Q: What does DFT (r2SCAN) give for AgGeTeO6 [C2/c, #15]?
A: The stiffness coefficient c11 is 281 GPa, the stiffness coefficient c12 is 133 GPa, the stiffness coefficient c13 is 59.5 GPa, the stiffness coefficient c22 is 265 GPa, the stiffness coefficient c23 is 50.1 GPa and the stiffness coefficient c33 is 127 GPa.

Q: What does r2SCAN+rVV10 give for a (010) slab of rubidium calcium zinc selenide Rb2CaZn2Se4 [C2/m, #12] (8.2 Å thick film)?
A: The CBM depth below vacuum is 2.58 eV.

Task: estimate the DFT (r2SCAN) result for the magnesium nickel phosphide MgNi4P3 [P4/mmm, #123].
Answer: imaginary part of the dielectric constant due to interband transitions at 0.5 eV 63, imaginary part of the dielectric constant due to interband transitions at 0.75 eV 32, imaginary part of the dielectric constant due to interband transitions at 1 eV 27, imaginary part of the dielectric constant due to interband transitions at 1.25 eV 17, imaginary part of the dielectric constant due to interband transitions at 1.5 eV 15 and imaginary part of the dielectric constant due to interband transitions at 2 eV 8.5

Task: estimate the hybrid DFT (HSE06) result for Pb4FeSb3O13 [R3m, #160].
Answer: magnitude of the largest Fe magnetic moment within atomic spheres 4.09 Bohr magnetons

Q: What does hybrid DFT (HSE06) give for the (100) perovskite barium stannate surface (SnO2 termination above BaO, from the bulk band edges)?
A: The surface ionisation energy is 6.59 eV.
When BaSnO3 (Pm-3m) is measured, the surface ionisation energy is 7.01 eV.

Q: What does r2SCANh give for rock-salt cesium hydride?
A: The elastic tensor component C33 is 24.7 GPa, the elastic tensor component C44 is 4.7 GPa and the elastic tensor component C66 is 4.7 GPa.

Q: What does DFT (r2SCAN) give for LaTeF [P-6m2, #187]?
A: The Kurtz–Perry effective second-harmonic generation coefficient dKP is 39.4 pm/V, the largest second-harmonic generation d coefficient for all-parallel polarisations is 57.1 pm/V and the Miller coefficient is 0.177 pm/V.

Task: estimate the TPSS result for Na8Se3S [Pm-3m, #221].
Answer: formation energy from the elements -1.13 eV atom⁻¹

Task: estimate the DFT-PBEsol result for the Hf-Pd-Cu compound Hf2PdCu2 [P4/mbm, #127].
Answer: density of states within about 0.4 eV of the Fermi energy 0.772 states/eV per atom

Q: What does DFT (r2SCAN) give for AuAsO4 [C2/c, #15] (evaluated at temperature T = 300 K)?
A: The force from third-order IFCs as % of that from second-order IFCs at classical thermal displacements is 15, the % of heat-carrying phonon scattering from 4ph processes is 26 and the percentage of lattice thermal conductivity from wave-like tunnelling is 3.

Q: What does DFT (r2SCAN) give for amorphous Fe68B16Ta16 (remark: a learned potential made the glass)?
A: The volumetric mass density is 9.680 g/cm³, the ⟨CN⟩ is 12.23, the average bond length is 2.560 Å and the ΔEf is 0.045 eV atom⁻¹.

Q: What does r2SCAN+rVV10 give for a disordered solid solution of GaxAu1−xSb (x = 0.933) [F-43m, #216]?
A: The formation energy from the elements is -0.17 eV atom⁻¹.

Task: estimate the r2SCAN+U result for the gallium uranium bromide GaUBr5 [C2/c, #15].
Answer: electron DOS mass mde 14 m_0, Nc at 300 K 1.3e+21 cm^-3, energy of the next same-spin conduction band above the lowest conduction band 0.00 eV, exchange splitting between the conduction band minima of the two spin channels 1.02 eV, mh* 2.1 m_0 and effective hole mass for density of states calculations 1.3 m_0

Q: What does r2SCAN+U give for the potassium sodium molybdenum oxide KNaMo2O4 [R-3m, #166]?
A: The highest magnetic moment on any atom is 1.77 Bohr magnetons, the magnetization is 0.00 T and the lowest energy among non-FM spin configurations, referenced to FM is -86 meV per magnetic atom.

Task: estimate the r2SCAN+SOC result for free carriers (electrons) in zinc tin telluride Zn2SnTe4 [P-42m, #111] (remark: The undoped crystal's own electrons and holes change the coefficient by 10 μV/K or more up to 10¹⁹ per cm³ at 300 K, up to 10¹⁹ at 600 K and up to 10²⁰ at 900 K, and the second set's often at heavier doping and lower temperature too. Those values hang on the gap, and on giving electrons and holes the same relaxation time. r2SCAN usually makes a gap too narrow. HSE06 gives these bands a gap of 0.19 eV).
Answer: thermoelectric power at 300 K and a carrier density of 1e+18 cm⁻³ -94 μV K⁻¹, thermoelectric power at 300 K and a carrier density of 1e+19 cm⁻³ -146 μV K⁻¹ and thermoelectric power at 300 K and a carrier density of 1e+20 cm⁻³ -52 μV K⁻¹

Q: What does SevenNet-l3i5 (machine-learned potential) give for the calcium rhodium sulfide CaRhS3 [Cmcm, #63] (remark: doubtful: it relaxed to a cell whose proportions differ from the given one's by over 8%; without LO-TO splitting)?
A: The ω_max(Γ) is 339 cm^-1.

Q: What does r2SCAN+D3(BJ) give for demicheleite-(Br) (bismuth sulfobromide) (ε_biax = +3.6% in the (010) plane, all other strains zero) (remark: doubtful)?
A: The hole conductivity effective mass (directional harmonic mean) is 1.315 m_0.

Q: What does DFT (r2SCAN) give for the calcium phosphide Ca5P8 [C2/m, #12] (evaluated at temperature T = 300 K)?
A: The κL,a is 4.6 W/(m·K), the b-axis lattice thermal conductivity is 4.6 W/(m·K) and the LTC along the c-axis is 5.6 W/(m·K).

Q: What does r2SCAN+rVV10 give for a-As44Ge22Se34 (remark: a learned potential made the glass)?
A: The volumetric mass density is 4.578 g/cm³, the E is 25.025 GPa, the ⟨CN⟩ is 2.877, the average bond length is 2.446 Å and the ΔEf is -0.032 eV atom⁻¹.

Q: What does DFT (r2SCAN) give for the sodium lithium copper oxide Na2Li3CuO4 [C2/m, #12]?
A: The electron DOS mass mde is 2.4 m_0, the Nc at 300 K is 9e+19 cm^-3, the energy offset of the second conduction band from the first is 2.94 eV, the mh* is 2.7 m_0, the effective hole mass for density of states calculations is 5.6 m_0 and the 300 K effective density of valence-band states NV is 3.3e+20 cm^-3.

Q: What does r2SCAN+rVV10 shifted to the HSE06 gap give for C14H16CdN2O6S [C2/c, #15]?
A: The RI (long-wavelength limit) is 1.85, the electronic contribution to the dielectric constant is 3.41, the refractive index at 589 nm is 1.92, the optical anisotropy Δn in the long-wavelength limit is 0.425, the birefringence (λ = 589 nm) is 0.527 and the constringence is 14.

Q: What does r2SCAN+rVV10 give for the thallium silver telluride TlAgTe3 [C2/c, #15]?
A: The CBM effective mass is 0.41 m_0.

Q: What does r2SCAN+U give for the cesium silver cerium bromide Cs2AgCeBr6 [Fm-3m, #225]?
A: The occupation n_5p per Cs atom is 6.0, the occupied Cs 5p band centre relative to the VBM is -8.13 eV, the occupation n_4d per Ag atom is 9.9, the occupied Ag 4d band centre relative to the VBM is -2.59 eV, the occupation n_5d per Ce atom is 1.7 and the occupation n_4f per Ce atom is 1.2.

Q: What does DFT (r2SCAN) give for Zn3MnCr8Se16 [R3m]?
A: The shear modulus of elasticity is 35.2 GPa, the E is 91.8 GPa, the Poisson's ratio is 0.30, the ρ_calc is 5.43 g/cm³, the hydrostatic bulk modulus is 77.5 GPa and the Ranganathan–Ostoja-Starzewski anisotropy index is 0.28.